DFT results

intermetallic NiAgZn6 (space group P4/mmm) by DFT-r2SCAN -> electrons per atom (filled shells, Ni 3d) 9.1, band centre from the Fermi level (filled shells, Ni 3d) -1.84 eV, electrons per atom (filled shells, Ag 4d) 9.8, band centre from the Fermi level (filled shells, Ag 4d) -5.75 eV, electrons per atom (filled shells, Zn 3d) 10, band centre from the Fermi level (filled shells, Zn 3d) -7.89 eV
C9H12ClCuN5O6 (space group P-1) by r2SCAN+rVV10 -> electrons per atom (filled shells, Cu 3d) 9.2, band centre from the valence band top (filled shells, Cu 3d) -1.78 eV, electrons per atom (filled shells, C 2p) 2.7, band centre from the valence band top (filled shells, C 2p) -5.65 eV, electrons per atom (filled shells, O 2p) 4.8, band centre from the valence band top (filled shells, O 2p) -4.07 eV
sodium gadolinium titanium oxide NaGdTiO4 (space group P4/nmm) by DFT-r2SCAN -> electrons per atom (filled shells, O 2p) 4.9, band centre from the valence band top (filled shells, O 2p) -2.02 eV
Hf3Co8Ga (space group R3m) by DFT-r2SCAN -> electrons per atom (filled shells, Ga 4p) 2.6, band centre from the Fermi level (filled shells, Ga 4p) -3.84 eV
intermetallic Ba2Rh3AuSn4 (space group P-4m2) by DFT-r2SCAN -> electrons per atom (filled shells, Ba 5p) 6.0, band centre from the Fermi level (filled shells, Ba 5p) -13.36 eV, electrons per atom (filled shells, Rh 4d) 8.6, band centre from the Fermi level (filled shells, Rh 4d) -2.01 eV, electrons per atom (filled shells, Au 5d) 9.7, band centre from the Fermi level (filled shells, Au 5d) -5.04 eV
PbReO4I (space group Pmn21) by DFT-r2SCAN -> electrons per atom (filled shells, O 2p) 4.7, band centre from the valence band top (filled shells, O 2p) -3.85 eV, electrons per atom (filled shells, I 5p) 5.3, band centre from the valence band top (filled shells, I 5p) -1.25 eV
lithium actinium neptunium oxide LiAcNpO5 (space group C2/c) by r2SCAN+U -> electrons per atom (filled shells, Np 5f) 3.5, band centre from the valence band top (filled shells, Np 5f) -1.38 eV, electrons per atom (filled shells, O 2p) 4.6, band centre from the valence band top (filled shells, O 2p) -2.08 eV
intermetallic Hf3NiCu2Zn3 (space group P-62m) by DFT-r2SCAN -> electrons per atom (filled shells, Hf 5d) 3.4, band centre from the Fermi level (filled shells, Hf 5d) -2.22 eV, electrons per atom (filled shells, Ni 3d) 9.0, band centre from the Fermi level (filled shells, Ni 3d) -1.90 eV, electrons per atom (filled shells, Cu 3d) 9.6, band centre from the Fermi level (filled shells, Cu 3d) -3.79 eV
magnesium oxide MgO (space group Ibam) by DFT-r2SCAN -> electrons per atom (filled shells, O 2p) 5.5, band centre from the valence band top (filled shells, O 2p) -1.79 eV
rubidium thallium cadmium fluoride Rb2Tl2CdF6 (space group C2/m) by DFT-r2SCAN -> electrons per atom (filled shells, Cd 4d) 9.9, band centre from the valence band top (filled shells, Cd 4d) -5.65 eV, electrons per atom (filled shells, F 2p) 5.7, band centre from the valence band top (filled shells, F 2p) -2.15 eV
C7H20Cl3CoN4O5 (space group Pc) by r2SCAN+rVV10 -> electrons per atom (filled shells, C 2p) 2.8, band centre from the valence band top (filled shells, C 2p) -5.20 eV, electrons per atom (filled shells, O 2p) 4.7, band centre from the valence band top (filled shells, O 2p) -3.62 eV, electrons per atom (filled shells, Cl 3p) 4.2, band centre from the valence band top (filled shells, Cl 3p) -2.26 eV
intermetallic NpCd11 (space group Pm-3m) by DFT-r2SCAN -> electrons per atom (filled shells, Np 6d) 3.2, band centre from the Fermi level (filled shells, Np 6d) -1.99 eV, electrons per atom (filled shells, Np 5f) 4.2, band centre from the Fermi level (filled shells, Np 5f) -1.34 eV, electrons per atom (filled shells, Cd 4d) 10, band centre from the Fermi level (filled shells, Cd 4d) -9.31 eV
CsTc(SO4)2 (space group P-3) by DFT-r2SCAN -> electrons per atom (filled shells, O 2p) 4.7, band centre from the valence band top (filled shells, O 2p) -5.73 eV
Eu2Be2SiO7 (space group P-421m) by DFT-r2SCAN -> electrons per atom (filled shells, Eu 5d) 1.1, band centre from the valence band top (filled shells, Eu 5d) -2.95 eV, electrons per atom (filled shells, Eu 4f) 6.2, band centre from the valence band top (filled shells, Eu 4f) -1.06 eV, electrons per atom (filled shells, Si 3p) 0.9, band centre from the valence band top (filled shells, Si 3p) -4.97 eV
intermetallic Sc6FeRh5 (space group Immm) by DFT-r2SCAN -> electrons per atom (filled shells, Sc 3d) 1.8, band centre from the Fermi level (filled shells, Sc 3d) -2.30 eV, electrons per atom (filled shells, Fe 3d) 7.0, band centre from the Fermi level (filled shells, Fe 3d) -1.06 eV, electrons per atom (filled shells, Rh 4d) 8.4, band centre from the Fermi level (filled shells, Rh 4d) -2.78 eV
Sr2Cu2ThSe5 (space group C2/m) by r2SCAN+rVV10 -> electrons per atom (filled shells, Cu 3d) 9.7, band centre from the valence band top (filled shells, Cu 3d) -2.02 eV, electrons per atom (filled shells, Th 6d) 2.5, electrons per atom (filled shells, Th 5f) 0.6, band centre from the valence band top (filled shells, Th 5f) -1.83 eV, electrons per atom (filled shells, Se 4p) 4.9
molybdenum chromium aluminum carbide Mo2Cr4Al3C3 (space group C2/c) by DFT-r2SCAN -> electrons per atom (filled shells, C 2p) 3.2, band centre from the Fermi level (filled shells, C 2p) -5.27 eV
La2AcO4Br (space group P4/mmm) by DFT-r2SCAN -> electrons per atom (filled shells, La 5d) 1.3, band centre from the valence band top (filled shells, La 5d) -1.85 eV, electrons per atom (filled shells, La 4f) 0.2, band centre from the valence band top (filled shells, La 4f) -1.04 eV, electrons per atom (filled shells, Ac 6d) 1.0, band centre from the valence band top (filled shells, Ac 6d) -1.75 eV
gallium vanadium oxide GaV3O9 (space group C2/c) by DFT-r2SCAN -> electrons per atom (filled shells, Ga 4s) 0.4, band centre from the valence band top (filled shells, Ga 4s) -5.79 eV, electrons per atom (filled shells, Ga 4p) 0.7, band centre from the valence band top (filled shells, Ga 4p) -3.91 eV, electrons per atom (filled shells, V 3d) 2.9, band centre from the valence band top (filled shells, V 3d) -3.20 eV
KRh2SbAs (space group I4mm) by DFT-r2SCAN -> electrons per atom (filled shells, Sb 5p) 3.5, band centre from the Fermi level (filled shells, Sb 5p) -3.61 eV, electrons per atom (filled shells, As 4s) 1.7, band centre from the Fermi level (filled shells, As 4s) -11.97 eV, electrons per atom (filled shells, As 4p) 3.6, band centre from the Fermi level (filled shells, As 4p) -4.22 eV
manganese chromium vanadium telluride Mn2CrVTe6 (space group R3) by r2SCAN+rVV10 -> electrons per atom (filled shells, Mn 3d) 5.5, band centre from the Fermi level (filled shells, Mn 3d) -3.63 eV, electrons per atom (filled shells, Cr 3d) 4.9, band centre from the Fermi level (filled shells, Cr 3d) -2.36 eV, electrons per atom (filled shells, V 3d) 3.8, band centre from the Fermi level (filled shells, V 3d) -1.50 eV
C6H17AsN2O5 (space group P-1) by r2SCAN+rVV10 -> electrons per atom (filled shells, As 4p) 1.2, band centre from the valence band top (filled shells, As 4p) -5.14 eV, electrons per atom (filled shells, O 2p) 5.0, band centre from the valence band top (filled shells, O 2p) -3.08 eV, electrons per atom (filled shells, N 2p) 3.5, band centre from the valence band top (filled shells, N 2p) -5.69 eV
cobalt manganese sulfide Co5MnS8 (space group F-43m) by DFT-r2SCAN -> electrons per atom (filled shells, Co 3d) 7.6, band centre from the valence band top (filled shells, Co 3d) -1.87 eV, electrons per atom (filled shells, Mn 3d) 5.3, band centre from the valence band top (filled shells, Mn 3d) -2.89 eV, electrons per atom (filled shells, S 3p) 4.6, band centre from the valence band top (filled shells, S 3p) -3.88 eV
intermetallic Ti4CoIr3 (space group I4/mmm) by DFT-r2SCAN -> electrons per atom (filled shells, Ti 3d) 2.9, band centre from the Fermi level (filled shells, Ti 3d) -3.03 eV, electrons per atom (filled shells, Co 3d) 7.7, band centre from the Fermi level (filled shells, Co 3d) -2.82 eV, electrons per atom (filled shells, Ir 5d) 8.0, band centre from the Fermi level (filled shells, Ir 5d) -4.05 eV